DFT results

compound & symmetry & method & result \\
\hline
VPd2Cu2 & C2/m & r²SCAN & unit cell volume (10 atoms) 133.2 Å³ \\
ulexite (NaCaB₅O₆(OH)₆·5H₂O) & - & vdW-DF3-opt2 & unit cell volume (Z = 2) 662.4 Å³ \\
Ca₃Cd₄ & Immm & BEEF-vdW & unit cell volume 414.5 Å³; number of atoms in the cell 14; volume per atom 29.61 Å³ \\
CaSeO3 & Pnma & PET-MAD-S 1.6+D3(BJ) (machine-learned potential) & unit cell volume 283.7 Å³; number of formula units Z 4 \\
SrH & P3̄m1 & r²SCAN & unit cell volume (4 atoms) 104.1 Å³ \\
arsenopyrite-type IrN₂ & - & PBEsol & unit cell volume 109.2 Å³; number of formula units Z 4 \\
WCo₂ & C2/m & HISS & unit cell volume 139.0 Å³; number of formula units Z 4 \\
chalcopyrite CuGaTe₂ & - & r²SCAN & unit cell volume 437.3 Å³; number of atoms in the cell 16; volume per atom 27.33 Å³ \\
MgY₂C₂ & P6̄m2 & PBEsol & unit cell volume 89.44 Å³; number of formula units Z 1 \\
Cu₂MnSiSSe₃ & Cm & r²SCAN & unit cell volume 332.3 Å³; number of atoms in the cell 16; volume per atom 20.77 Å³ \\
Ca₃MgS₃O & Amm2 & MACE-MPA-0 (machine-learned potential) & unit cell volume (Z = 2) 339.3 Å³ \\
FeRhCo₄ & Amm2 & PBEsol & unit cell volume 134.1 Å³; number of atoms in the cell 12 \\